Crystal & Symmetry & System & Functional & Remark & Result & experimental value \\
\hline
IrPt$_{2}$ & Immm & - & HSE06 & - & lowest zone-center optical phonon frequency (negative if imaginary) 108.9 cm⁻¹ & - \\
MgCd$_{2}$HgTe$_{4}$ & Pm & at 2 GPa & r²SCAN & - & lowest zone-center optical phonon frequency (negative if imaginary) 16.98 cm⁻¹ & - \\
corundum-type In$_{2}$S$_{3}$ & - & -2% biaxial strain in the (11-20) plane & PBEsol & - & lowest zone-center optical phonon frequency (negative if imaginary) 61.91 cm⁻¹ & - \\
MgFeO$_{2}$ & P4/mmm & - & r²SCAN & doubtful: the run may have ended in a false, metastable or unconverged electronic or spin state & lowest zone-center optical phonon frequency (negative if imaginary) 219.6 cm⁻¹ & - \\
Cd$_{5}$Se$_{3}$Te$_{2}$ & Imm2 & +1.6% biaxial strain in the (010) plane & PBEsol & - & lowest zone-center optical phonon frequency (negative if imaginary) 29.91 cm⁻¹ & - \\
BaPtIn3 & I4mm & - & PBEsol & - & lowest zone-center optical phonon frequency (negative if imaginary) 47.11 cm⁻¹ & - \\
PbSi7C2Ge6 & Imm2 & -0.8% uniaxial strain along [001] & PBEsol & - & lowest zone-center optical phonon frequency (negative if imaginary) 20.72 cm⁻¹ & - \\
Ca$_{4}$TeSeF$_{4}$ & Cmmm & +3% biaxial strain in the (001) plane, other dimensions held & r²SCAN & - & lowest zone-center optical phonon frequency (negative if imaginary) 45.52 cm⁻¹ & - \\
LiAlW$_{2}$O$_{8}$ & P$\bar{3}$m1 & - & MACE-MPA-0 (machine-learned potential) & - & lowest zone-center optical phonon frequency (negative if imaginary) -163.9 cm⁻¹ & - \\
HfZrNbTe$_{6}$ & P3m1 & +0.8% biaxial strain in the (0001) plane & rVV10 & - & lowest zone-center optical phonon frequency (negative if imaginary) 20.38 cm⁻¹ & - \\
LiNi7 & Fm-3m & - & r²SCAN & - & lowest zone-center optical phonon frequency (negative if imaginary) 144.1 cm⁻¹ & - \\
MgGa2S4 & P-42m & - & PBEsol & - & lowest zone-center optical phonon frequency (negative if imaginary) 97.68 cm⁻¹; mean high-frequency relative permittivity 5.433; static refractive index n(0) averaged over directions 2.331; signed birefringence (n$_{ε}$ − n$_{ω}$) -0.124 & - \\
Hg$_{2}$SeTe & P3m1 & at 0.5 GPa & PBEsol & - & lowest zone-center optical phonon frequency (negative if imaginary) 14.88 cm⁻¹ & - \\
Ir5GaAl4 & P4/mmm & - & PBEsol & - & lowest zone-center optical phonon frequency (negative if imaginary) 55.89 cm⁻¹; ρ$_{ph}$(300 K) in the ab plane 7.564 μΩ cm; 300 K lattice-scattering resistivity along c 7.795 μΩ cm; λ$_{ep}$ 0.135; mean free path l$_{e}$ of conduction electrons at 300 K 45.87 nm & - \\
NaPuCO5 & P63/mmc & - & PBEsol & - & lowest zone-center optical phonon frequency (negative if imaginary) -56.81 cm⁻¹ & - \\
CaSnS$_{3}$ & Pnma & - & r²SCAN & - & lowest zone-center optical phonon frequency (negative if imaginary) -43.39 cm⁻¹ & - \\
Al4PAs2Sb & P-42m & - & PET-OMat-S (machine-learned potential) & - & lowest zone-center optical phonon frequency (negative if imaginary) 79.85 cm⁻¹; κ$_{l}$,avg (300 K) 32.48 W/mK; 300 K lattice thermal conductivity (LTC) transverse to the c axis 32.01 W/mK; κ$_{L}$ along the c axis at 300 K 33.41 W/mK; average κ$_{L}$ at 300 K (isotopically pure) 33.10 W/mK & - \\
CsRbCaCl$_{4}$ & I4mm & -2.4% biaxial strain in the (001) plane & r²SCAN & - & lowest zone-center optical phonon frequency (negative if imaginary) 38.23 cm⁻¹; mean high-frequency relative permittivity 2.465; static refractive index n(0) averaged over directions 1.570; signed birefringence (n$_{ε}$ − n$_{ω}$) -0.004 & - \\
SrLi$_{2}$SiTe$_{4}$ & I$\bar{4}$2m & - & MACE-MPA-0 (machine-learned potential) & - & lowest zone-center optical phonon frequency (negative if imaginary) 38.98 cm⁻¹ & - \\
In5Al3P8 & R3m & - & PBEsol & - & lowest zone-center optical phonon frequency (negative if imaginary) 30.85 cm⁻¹ & - \\
Ga$_{4}$Al$_{4}$P$_{3}$As$_{5}$ & Cm & - & r²SCAN & - & lowest zone-center optical phonon frequency (negative if imaginary) 64.16 cm⁻¹ & - \\
TiFe2Co2Au & Imm2 & +1% biaxial strain in the (001) plane & CHGNet 0.3.0 (machine-learned potential) & - & lowest zone-center optical phonon frequency (negative if imaginary) -73.40 cm⁻¹ & - \\
NbMnFe & Imma & - & HSE06 & doubtful: a missing or small moment may come from starting with too little spin, or none & lowest zone-center optical phonon frequency (negative if imaginary) -53.35 cm⁻¹ & - \\
Mn & R$\bar{3}$m & +2% biaxial strain in the (0001) plane & HSE06 & doubtful: the cell may not be fully relaxed & lowest zone-center optical phonon frequency (negative if imaginary) -59.37 cm⁻¹ & - \\
LaPt$_{2}$Zn$_{2}$ & P4/mmm & - & MACE-MPA-0 (machine-learned potential) & - & lowest zone-center optical phonon frequency (negative if imaginary) 66.65 cm⁻¹ & - \\
BaAg$_{2}$SnO$_{4}$ & I222 & - & r²SCAN & - & lowest zone-center optical phonon frequency (negative if imaginary) 72.87 cm⁻¹ & - \\
NaH$_{6}$PO$_{6}$ & P2$_{1}$2$_{1}$2$_{1}$ & at 7.5 GPa & PBEsol & - & lowest zone-center optical phonon frequency (negative if imaginary) 76.29 cm⁻¹; mean high-frequency relative permittivity 2.502; static refractive index n(0) averaged over directions 1.582 & NaH6PO6 (P212121) at ambient pressure: refractive index 1.4629 (single value) \\
LuHTeSe & Pm & - & PET-MAD-S 1.6+D3(BJ) (machine-learned potential) & - & lowest zone-center optical phonon frequency (negative if imaginary) 48.44 cm⁻¹ & - \\
L12 TiPt$_{3}$ & - & at 8 GPa & MEAM (force field) & - & lowest zone-center optical phonon frequency (negative if imaginary) 134.9 cm⁻¹ & - \\
BaCa$_{2}$O$_{3}$ & Immm & on the lattice of BaSr2O3 & MACE-MPA-0 (machine-learned potential) & - & lowest zone-center optical phonon frequency (negative if imaginary) -141.0 cm⁻¹ & - \\
Ag$_{2}$Ga$_{2}$SeTe$_{3}$ & C2 & - & r²SCAN & - & lowest zone-center optical phonon frequency (negative if imaginary) 28.35 cm⁻¹ & - \\
HfZrCSb & P$\bar{6}$m2 & - & PET-OMat-S (machine-learned potential) & - & lowest zone-center optical phonon frequency (negative if imaginary) 61.72 cm⁻¹ & - \\